Simulation summary

1. monoclinic Be<sub>2</sub>MgZn<sub>2</sub>O<sub>5</sub> (space group No. 8): DFT-PBEsol unit-cell volume (Z = 2) 191.6 Å³
2. hexagonal Ti<sub>3</sub>Al (space group No. 194): DFT-r2SCAN volume of the unit cell 132.5 Å³, number of atoms in the cell 8
3. La2Ni3Au4 (space group Fmmm): DFT-HSE06 volume of the conventional unit cell (36 atoms) 660.6 Å³, volume per atom 18.35 Å³
4. rhombohedral BiSb (space group No. 160): PET-OMAD-S (machine-learned potential) volume of the conventional unit cell (hexagonal axes) 193.6 Å³, number of atoms in the cell 6
5. antifluorite Rb<sub>2</sub>Te: DFT-PBEsol cell volume V 601.1 Å³, number of formula units Z 4
6. tetragonal TaW<sub>2</sub>Ge<sub>3</sub>Si<sub>3</sub> (space group No. 107): DFT-r2SCAN conventional cell volume 262.4 Å³, number of atoms in the cell 18
7. tetragonal FeCoIr (space group No. 107): DFT-r2SCAN unit cell volume (6 atoms) 75.72 Å³
8. orthorhombic PtNiSi<sub>2</sub> (space group No. 26): DFT-r2SCAN unit-cell volume (Z = 2) 107.7 Å³
9. tetragonal Ti<sub>4</sub>N<sub>5</sub> (space group No. 87): DFT-r2SCAN conventional cell volume (Z = 2) 183.1 Å³, volume per atom 10.17 Å³
10. monoclinic CuFeW<sub>2</sub>O<sub>8</sub> (space group No. 15): PBE+U cell volume (Z = 4) 558.2 Å³
11. orthorhombic SrCu<sub>3</sub>O<sub>4</sub> (space group No. 65): DFT-r2SCAN volume of the conventional unit cell (16 atoms) 212.5 Å³
12. Cs₂NaSbCl₆ double perovskite: DFT-r2SCAN volume of the conventional unit cell 1248 Å³, number of formula units Z 4, volume per atom 31.19 Å³
13. tetragonal HfSn<sub>3</sub>O<sub>8</sub> (space group No. 111): SCAN unit-cell volume 133.9 Å³, number of formula units Z 1
14. monoclinic Al<sub>2</sub>B (space group No. 12): DFT-r2SCAN unit cell volume (150 atoms) 1900 Å³, volume per atom 12.67 Å³
15. HGaO2 (space group Pnnm): DFT-PBE unit cell volume 64.29 Å³, number of atoms in the cell 8
16. tetragonal TaNb<sub>2</sub> (space group No. 139): DFT-PBEsol unit cell volume (6 atoms) 105.4 Å³